Calculated properties

| compound | symmetry | method | result |
|---|---|---|---|
| Zr4Pd3Au | Pm | DFT (PBEsol) | unit-cell volume 150.2 Å³; number of formula units Z 1 |
| Cu₆La₄CaS₁₀ | P-1 | r2SCAN meta-GGA | unit cell volume 417.7 Å³; number of atoms in the cell 21 |
| SnZr₅ | Cmmm | PET-OMat-S (machine-learned potential) | volume of the conventional unit cell (12 atoms) 272.7 Å³ |
| BaCu2Ga | R-3m | r2SCAN meta-GGA | unit cell volume (hexagonal axes) 269.6 Å³; number of formula units Z 3 |
| NiPtBa₂O₆ | Fm-3m | MACE-MPA-0 (machine-learned potential) | conventional cell volume 548.7 Å³; number of atoms in the cell 40 |
| Mg₂Zn | I4/mcm | DFT-LDA | unit cell volume (12 atoms) 222.7 Å³; volume per atom 18.56 Å³ |
| CsCl-type AgLa | - | SCAN | unit cell volume (2 atoms) 54.82 Å³ |
| Ga₂CaTe₄ | I422 | r2SCAN meta-GGA | cell volume V (14 atoms) 444.1 Å³; volume per atom 31.72 Å³ |